First-principles data

Compound  Space group  Functional  Remark  Total spin moment [μB per formula unit]
CaCu4Al8  I4/mmm  r2SCAN meta-GGA  -  0.00
CuTaW2S6  P63/mcm  DFT (PBE)  -  0.00
Co4InGe3  R3  r2SCAN meta-GGA  -  3.00
Li5Ti10VO20  I-4  r2SCAN meta-GGA  -  0.00
Rb2UBr6  P21/c  HSEsol  the magnetic order is undecided  2.00
VMoGaC  P63mc  r2SCAN meta-GGA  -  0.00
Hf2RuTe2  I4/mmm  r2SCAN+rVV10  the magnetic order is undecided  1.09
Cu3GaO6  Ibca  r2SCAN+U  -  0.00
FeF4  I-42m  PBEsol+SOC  another spin order may be lower  4.00
RbPdF4  P4/mmm  r2SCAN meta-GGA  -  0.00
BaCaIr4  F-43m  r2SCAN meta-GGA  -  0.97
TlUH2Br8  P-1  r2SCAN+rVV10  -  1.00
LaWN3  R3m  r2SCAN+D4  -  0.00
Fe4BP  I422  r2SCAN meta-GGA  -  9.13
AuO2  P2/m  r2SCAN meta-GGA  -  0.00
NaCrF3  Cc  r2SCAN meta-GGA  the magnetic order is undecided  4.0
pyrophanite (TiMnO3)  R-3  DFT-LDA  not the ground state  5.0
Ba2FeO2F2  I4/mmm  N12  another spin order may be lower  3.39
AgPt2Se3  P-3m1  HSE06 hybrid DFT  -  0.00
CoRhAl  Pmmm  r2SCAN meta-GGA  another spin order may be lower  2.44
spinel MnCr2S4  Fd-3m  vdW-DF2  -  1.00
CsCl-type CsH  -  r2SCAN meta-GGA  -  0.00
HfZrMoSe6  R3  TPSS  another spin order may be lower  1.99
CrTi3O3N3  R3  r2SCAN meta-GGA  -  0.00